First-principles data

monoclinic Fe7Pd3 (No. 12) | HSE | net moment 22.73 μB per formula unit
K2Ni3F9 (P-3m1) | r²SCAN | net moment 0.01 μB per formula unit
tetragonal gadolinium copper oxide (No. 139) | GGA-PBE (remark: other calculations of this phase find no net moment) | net moment 13.99 μB per formula unit
orthorhombic WMnI5 (No. 67) | r2SCAN+U | net moment 0.00 μB per formula unit
hexagonal Fe6ScGe6 (No. 191) | r²SCAN | net moment 0.00 μB per formula unit
tetragonal Al4IrCeGe2 (No. 123) | PBEsol+SOC | net moment 0.43 μB per formula unit
orthorhombic NiPdMnFe (No. 47) | LAK (remark: another spin order may be lower) | net moment 7.94 μB per formula unit
rhombohedral TaHfB4 (No. 160) | r²SCAN | net moment 0.00 μB per formula unit
monoclinic Ce3NaRb2S6 (No. 12) | HSE (remark: another spin order may be lower) | net moment 3.0 μB per formula unit
orthorhombic AgYBaSe3 (No. 63) | r²SCAN | net moment 0.00 μB per formula unit
tetragonal ZnCuRbS2 (No. 119) | HSEsol | net moment 0.00 μB per formula unit
monoclinic Ge2(OH)Br·H2O (No. 8) | r2SCAN+rVV10 | net moment 0.00 μB per formula unit
monoclinic CrSr2SbO6 (No. 12) | r2SCAN+U | net moment 0.00 μB per formula unit
tetragonal VPb2O4 (No. 139) | GGA-PBEsol (remark: other calculations of this phase find no net moment) | net moment 0.91 μB per formula unit
Pb2SnF6 (Pmc21) | r2SCAN+rVV10 | net moment 0.00 μB per formula unit
LaYI5 (P21/m) | r2SCAN+rVV10 | net moment 0.00 μB per formula unit
FePtAuNi (Pmmm) | PW91 (remark: not the ground state) | net moment 4.25 μB per formula unit
cubic ScCuCs2Cl6 (No. 225) | r2SCAN+rVV10 | net moment 0.00 μB per formula unit
monoclinic Mo6HfNa8O24 (No. 14) | r²SCAN | net moment 0.00 μB per formula unit
orthorhombic Hg4Cu2S5 (No. 38) | r²SCAN | net moment 0.00 μB per formula unit
trigonal Cu2Ni6Co2H5 (No. 164) | GGA-PBEsol (remark: the magnetic order is undecided) | net moment 0.00 μB per formula unit
BeCo2Al6O12 (P-3m1) | r2SCAN+U | net moment 0.00 μB per formula unit
rhombohedral Ca2PoCl2 (No. 166) | rev-vdW-DF2 | net moment 0.00 μB per formula unit
tetragonal WBe2MgN4 (No. 121) | r2SCAN+rVV10 | net moment 0.00 μB per formula unit
orthorhombic Ga2HgGeP4 (No. 31) | HSE | net moment 0.00 μB per formula unit
BaFe2N2 (Ibam) | r²SCAN | net moment 0.00 μB per formula unit
monoclinic MoAgP2Se6 (No. 5) | GGA-PBEsol (remark: another spin order may be lower) | net moment 2.99 μB per formula unit
Cd8Zn3RhTe12 (P1) | r2SCAN+rVV10 | net moment 0.00 μB per formula unit
monoclinic MoV2BaO8 (No. 12) | BEEF-vdW (remark: other calculations of this phase find no net moment) | net moment 1.99 μB per formula unit
Bi2FeAlO6 (C2/m) | PBE+U (remark: doubtful: the result may owe much to the strain of another method's geometry; other calculations of this phase find no net moment) | net moment 4.98 μB per formula unit
orthorhombic Ge2N2S (No. 36) | HSE | net moment 0.00 μB per formula unit
tetragonal PrNaRb2As2 (No. 115) | r²SCAN (remark: 4f moments left out) | net moment 0.00 μB per formula unit